Within optB86b-vdW, I$_4$La$_4$SSe in R-3m is found to have an atomic volume of 34.4 A^3/atom.
CsCrTe2 in R3m (at 0.5 GPa) was studied in MN15, where its theoretical band gap E$_g$ equals 1.69 eV.
The Mössbauer signal from 193Ir nuclei in FeIrPdRh in P4mm was studied in r2SCAN, where its chemical isomer shift of Ir relative to iridium metal equals 0.65 mm/s.
Within r2SCAN, LiOsO3 in R-3c is found to have an ab-plane hole mass of 1.1 m0 and a hole effective mass along the c axis of 0.98 m0.
Within r2SCAN, BeCu$_2$S$_4$Si in I-42m is found to have a Fröhlich electron-phonon coupling parameter for holes of 0.508, an E$_{bind}$ of the hole polaron of 31 meV, an effective mass of the hole polaron of 0.93 m0 and a mean longitudinal optical phonon energy of 61 meV.
F$_2$LiNbO$_2$ in Pc was studied in r²SCANh, where its total magnetic moment per atom equals 0.00 μ_B/atom.
HgZn5S6 in P3m1 was studied in Stillinger-Weber (force field), where its lowest Γ-point phonon frequency excluding acoustic modes (imaginary reported as negative) equals 32.75 cm^-1.
Zn3CdTe4 in Amm2 was studied in HSE06 (remark: without LO-TO splitting), where its highest-frequency Γ mode without LO–TO splitting equals 183 cm^-1.
Within r²SCAN+rVV10, Ba8Rh3Pd in R-3m is found to have a DOS at the Fermi level of 0.70 per eV per atom.
Within r2SCAN, IrRh$_2$Y$_5$ in Pbam is found to have an atomic volume of 24.2 A^3/atom.
CaFeGeO$_6$Sr in F-43m (fixed SrCaFeSnO$_6$ cell) was studied in BEEF-vdW, where its D(E) averaged from about 0.2 eV below to about 0.2 eV above E$_F$ equals 0.267 states/eV per atom, its spin polarisation in the vicinity of the Fermi level equals 43.84 % and its maximum local spin moment equals 3.315 Bohr magnetons.
Within HSE06, CuMgPd$_2$ in P4/mmm is found to have an incompressibility of 123 GPa.
Within r2SCAN, SmZn in Pm-3m is found to have a K of 56.6 GPa.
Within vdW-DF-cx, S$_2$SeY$_2$ in Pnma is found to have an enthalpy of formation of -2.14 eV per atom.
Within r²SCAN+rVV10, C$_{17}$H$_{13}$NO$_4$ in P2$_1$ is found to have a 2p orbital population per C atom (occupied states) of 2.7, an occupied C 2p band center relative to the valence band maximum of -4.67 eV, a 1s orbital population per H atom (occupied states) of 0.7, an occupied H 1s band center relative to the valence band maximum of -5.77 eV, a 2p orbital population per O atom (occupied states) of 4.7 and an occupied O 2p band center relative to the valence band maximum of -3.03 eV.
A substitutional Cl impurity at the C site in B$_4$C in Cm (site 2a: 0.57 0 0.92) was studied in DD-RSH-CAM, where its trap level E$_t$ − E$_v$ (0/2-) equals 3.22 eV and its trap depth E$_c$ − E$_t$ (0/2-) equals 0.80 eV.
Within PBEsol, Bi$_2$MnO$_6$ in P-31m (remark: not the ground state) is found to have an enthalpy of formation of -1.03 eV per atom.
Within r²SCAN+U+rVV10, Br$_5$FeTl in P-1 is found to have an E_above_hull of 71 meV per atom, a ρ of 4.53 g/cm^3 and a SOC-corrected formation energy of -0.599 eV per atom.
cubic perovskite RbCaF$_3$(110) deposited on α-CaF$_2$(110) was studied in r²SCAN+rVV10 with HSE06 band edges, where its valence band discontinuity ΔE$_v$ (positive if higher in RbCaF$_3$) equals 0.311 eV and its conduction band discontinuity ΔE$_c$ (positive if higher in RbCaF$_3$) equals -0.465 eV.
Within SOGGA, Zr4NiGaN2 in P-6m2 (-0.75% biaxial strain in the (0001) plane) is found to have a D(E) averaged from about 0.2 eV below to about 0.2 eV above E$_F$ of 0.655 states/eV per atom, a strain energy of 1.598 meV per atom and a mean biaxial stress (tension positive) of -2.285 GPa.
Within r2SCAN, Mg$_4$PdPt$_5$ in Pmmm is found to have an enthalpy of formation of -0.73 eV per atom.
Within r2SCAN, Ag$_2$CaS$_4$Si in I222 is found to have a hole effective mass (harmonic mean over directions) of 0.400 m0 and a frequency of the highest optical mode at Γ in the computed cell of 508.8 cm^-1.
Mg2Pt2In in Immm was studied in r2SCAN, where its DOS at the Fermi level (SOC included) equals 0.29 per eV per atom.
Pt3Cu3In2 in Pmmm was studied in r2SCAN, where its avg. Im ε$_{inter}$ for λ from 800 to 2500 nm equals 45.